DFT results

- NaSmTe2 (space group R-3m): r²SCAN unit cell volume (hexagonal axes) 393.5 Å³, number of atoms in the cell 12
- Mg₂SnZn₃S₃Se₃ (space group P31m, no. 157): GGA-PBE unit cell volume (12 atoms) 296.7 Å³
- FeCo₆Pt₇ (space group P4/mmm, no. 123): EAM (force field) unit cell volume 180.2 Å³, number of atoms in the cell 14, volume per atom 12.87 Å³
- Cu₃AuSn₆ (space group R3̄m, no. 166): PET-MAD-S 1.6 (machine-learned potential) unit cell volume (hexagonal axes) 649.4 Å³, number of atoms in the cell 30
- PdAu₃ (space group Pmm2, no. 25): PET-OMat-S (machine-learned potential) unit cell volume (4 atoms) 69.10 Å³
- BaMg₃La₂ (space group P4/mmm, no. 123): HISS unit cell volume 210.6 Å³, number of formula units Z 1
- HfWO5 (space group Pmc21): r²SCAN unit cell volume 233.8 Å³, number of atoms in the cell 14
- CSi₅ (space group C2/m, no. 12): HSE06 unit cell volume (24 atoms) 395.0 Å³